DFT results

Within PBE, cubic calcium ruthenium trioxide (Pm-3m) (remark: not the ground state) is found to have a volume of the conventional unit cell of 60.32 Å³ and a number of atoms in the cell of 5.
Within r2SCAN, BiLaSrBaO6 (P-1) is found to have a unit-cell volume of 330.2 Å³ and a number of formula units Z of 2.
Re2Ta (P-3m1) was studied in r2SCAN, where its cell volume equals 47.07 Å³ and its number of formula units Z equals 1.
LiF (Fm-3m) was studied in LDA, where its unit-cell volume equals 61.98 Å³ and its number of atoms in the cell equals 8.
Within PBEsol, Ga3NSb2 (I-4m2) is found to have a volume of the conventional unit cell of 260.5 Å³, a number of atoms in the cell of 12 and a volume per atom of 21.71 Å³.
delta′-Ti2N (I41/amd) was studied in LDA, where its conventional cell volume (12 atoms) equals 144.5 Å³.
Within r2SCAN, Bi2GaZr3Ta2Hf (Amm2) is found to have a unit cell volume of 385.9 Å³ and a number of atoms in the cell of 18.
Within PET-OMat-S+D3(BJ) (machine-learned potential), Sc2SSe2 (Immm) is found to have a volume of the conventional unit cell of 222.5 Å³ and a number of atoms in the cell of 10.
Within PBEsol, SnCu3 (P6_3/mmc) is found to have a conventional cell volume of 110.7 Å³, a number of formula units Z of 2 and a volume per atom of 13.83 Å³.
Within PBEsol, Ga3ScCu4O8 (P-3m1) is found to have a volume of the conventional unit cell (16 atoms) of 181.8 Å³.
SnIn2As3 (Imm2) was studied in r2SCAN+rVV10, where its unit cell volume (12 atoms) equals 341.5 Å³.
Al3Ni2Ti3 (P-62m) was studied in r2SCAN, where its volume of the unit cell equals 117.7 Å³, its number of formula units Z equals 1 and its volume per atom equals 14.71 Å³.
Within r2SCAN, Zn5Pd4Sr2 (Fmmm) is found to have a unit cell volume (Z = 4) of 858.0 Å³.
AlInPAs (Pmm2) was studied in r2SCAN, where its cell volume (12 atoms) equals 290.0 Å³.
Mn12Ho2Sb3P4 (P-6) was studied in PBE, where its conventional cell volume equals 310.2 Å³, its number of formula units Z equals 1 and its volume per atom equals 14.77 Å³.
Within r2SCAN, ZnNa2S2 (Ibam) is found to have a conventional cell volume (20 atoms) of 417.0 Å³.